| crystal | space group | system | method | remark | formation energy [eV per atom] | measured |
|---|---|---|---|---|---|---|
| tetragonal Tc₈Co | I4/mmm | - | r²SCAN | - | 0.19 | - |
| Mn2B | P-3m1 | - | r²SCAN | - | -0.01 | Mn2B (tetragonal, I4/mcm): formation enthalpy -91.6 kJ/mol, or -0.316 eV/atom (298 K) |
| tetragonal Ca₂MnIr₃Si₄ | P4̄m2 | - | r²SCAN | - | -0.82 | - |
| Hg2Mg3S3Te2 | R3m | - | r²SCAN+D3(BJ)-ATM | - | -0.91 | - |
| tetragonal Sr₂CuO₂Br₂ | I4/mmm | - | r²SCAN+D4 | - | -2.21 | - |
| monoclinic Ba₂Sn₂S₅ | C2/m | - | r²SCAN+rVV10 | - | -1.33 | - |
| monoclinic ZnTiNb₂O₈ | P2 | - | r²SCAN | - | -2.80 | - |
| monoclinic Re₄Si₇ | Cm | - | BEEF-vdW | - | -0.38 | - |
| SnZrI6 | R-3 | - | HSE | - | -0.92 | - |
| triclinic BaSrAmSbO₆ | P1̄ | - | r²SCAN | - | -2.72 | - |
| triclinic YCuNiS₄ | P1̄ | - | r²SCAN+rVV10 | - | -1.03 | - |
| monoclinic MgRh₆Pt | C2/m | - | r²SCAN | doubtful: it includes the strain energy of another functional's geometry | -0.13 | - |
| orthorhombic Li₂AgPS₄ | Pmn2₁ | - | r²SCAN | - | -0.82 | - |
| tetragonal HfZrAg₂Sn₄ | P4mm | - | TPSS | doubtful: it includes the strain energy of another functional's geometry | -0.31 | - |
| rhombohedral Sc₂SiGeTe₆ | R3 | - | optPBE-vdW | - | -0.68 | - |
| Ni2WO5 | P-1 | - | r²SCAN+U | - | -1.64 | - |
| tetragonal TlAs₄F₁₃ | I4̄ | - | r²SCAN | - | -2.25 | - |
| triclinic Ba₁₀Cu₅O₁₇ | P1̄ | - | r²SCAN | - | -2.09 | - |
| Cd₀.₂₃₃Sr₀.₇₆₇CN₂ | R3̄m | random mixed crystal | r²SCAN | - | -0.75 | - |
| Cu2MgGeTe4 | I-42m | - | HSE | - | -0.40 | - |
| orthorhombic LaPd₂Zn | Pnma | - | r²SCAN | - | -0.77 | - |
| monoclinic C₁₆H₁₂CdO₅ | P2/c | - | r²SCAN+rVV10 | - | -0.34 | - |
| thortveitite-type Cd₂As₂O₇ | C2/m | - | r²SCAN | - | -1.42 | - |
| cubic Er₃InN | Pm3̄m | - | r²SCAN | - | -1.40 | - |
| Ni2CoSe4 | Cm | - | r²SCAN | - | -0.32 | - |
| monoclinic SrCdP₂O₇ | P2₁/c | - | r²SCAN | - | -2.58 | - |
| MgNiCoF6 | P-31c | - | r²SCAN+U | - | -2.80 | - |
| monoclinic Li₁₁GeAs₅ | Cm | - | r²SCAN | - | -0.71 | - |
| monoclinic Co₄Ni₂Pt₃ | C2/m | - | r²SCAN | - | -0.03 | - |
| ZnMnGeO4 | Pnma | - | r²SCAN+U | - | -1.90 | - |
| orthorhombic Cr₂NiRh | Pmmn | - | r²SCAN | - | -0.06 | - |
| orthorhombic Ba₂LaGaS₅ | Pnma | - | r²SCAN | - | -2.09 | - |